Computed values

Within r²SCAN, Au4Al3 [I4/mmm] is found to have a plasma frequency along the a axis of 5.2 eV and a plasma energy along the c axis of 4.0 eV.
Ba2AlF7 [C2/c] was studied in r²SCAN, where its ε∞ equals 2.21, its ε_ion equals 6.67, its refractive index (RI) equals 1.49, its double refraction equals 0.013, its optical reflectivity at photon energies below Eg equals 0.038 and its αel equals 10.9 Å³ per formula unit.
Within r2SCAN+rVV10, Sr2AgBi2 [C2/m] is found to have a L* of 71, an a* (CIELAB colour) of 2, a CIELAB b* of 5 and a CIELAB chroma C* of 6.
Within r2SCAN+rVV10, CoSi(110) (P2_13) grown on Ca2Ge(011) (Pnma) is found to have a minimum interfacial distance of 2.45 Å and an interface dipole (ID) of 2.55 eV.
Within r²SCAN, the (110) surface of NdNiSb [F-43m] (no spin) is found to have a surface energy σ of 1.21 J/m2.
Within rVV10, beta-V2O5 [P21/m] (+1.2% biaxial strain in the (001) plane) is found to have a min. optical phonon freq. at Γ (imag. as negative) of 85.83 1/cm.
Within HSE, In2Si2O7 [C2/m] is found to have a calculated smallest direct band-gap energy Eg,dir of 4.79 eV and a calculated band gap with SOC of 4.72 eV.
Within HSE12s, ScTiN [P-6m2] is found to have a density of electronic states g(E) within roughly 0.2 eV on either side of the Fermi level of 0.281 states/eV per atom, a modulus of rigidity (Hill average) of 97.61 GPa, a Young's modulus (Voigt–Reuss–Hill average) of 238.9 GPa, a C11 of 340.5 GPa, a C12 of 90.38 GPa and a C13 of 37.46 GPa.